Computed values

According to r2SCAN+rVV10, the (101) surface of TaVO4 (P21212) has an E_surf of 1.43 J m-2.
According to r2SCAN+rVV10, C24H23NO5S (P1) has a ΔE(VB1–VB2) of 0.82 eV.
At the HSE level, the (V(Al)–V(O)) defect complex in theta-Al2O3 (remark: v_Al(-3) may not be converged) shows a binding energy Eb for Fermi energy at mid-gap (positive if bound) of 4.57 eV and a binding energy Eb for Fermi energy at the conduction band edge (positive if bound) of 0.20 eV.
At the r2SCAN+rVV10 level, Na2ErScTe4 (P2/m) shows a heat of formation of -1.48 eV atom⁻¹.
At the r²SCAN level, tetragonal Hf2In5 (P4/mbm) shows a heat of formation of -0.25 eV atom⁻¹.
According to r²SCAN, Ca2BiVO6 (Cmc21) has an oxygen 2p occupation number per atom of 5.0 and a barycentre of the filled part of the O 2p band referenced to the valence band edge Ev of -2.49 eV.
According to r²SCAN, Na3Li2AgCl6 (C2/m) has a conduction-band effective mass of 0.47 mₑ.
According to r2SCAN+U, cubic Y2V2O7 (Fd-3m) (remark: has imaginary modes; without LO-TO splitting) has an ω_max(Γ) of 745 cm⁻¹.